Simulation summary

ZrSe3 (Cmcm); r²SCAN+rVV10; c-axis hole mass mh,c 0.35 m_e; effective mass of holes in the a direction 1.2 m_e; effective hole mass parallel to b 3.0 m_e
AuSnSb (P213); GGA-PBEsol (remark: doubtful); electronic density of states near the Fermi level (within about 0.4 eV) 0.413 states/eV per atom
EuMgSi2O6 (C2/c); HSE; calculated Eg 2.89 eV
RbAc(SO4)2 (P-1); r²SCAN; electron effective mass m* 0.51 m_e